{"compound": "trigonal Hf2ZrSn2S10", "space_group": "P-3m1, No. 164", "system": "with the lattice vectors of Hf2ZrSn2Se10", "method": "HSE06+D3(BJ)", "computed Eg [eV]": 1.96}
{"compound": "triclinic AgCu2MgO2(SeO4)2", "space_group": "P1, No. 1", "method": "r2SCAN+U", "ΘCW [K]": 28}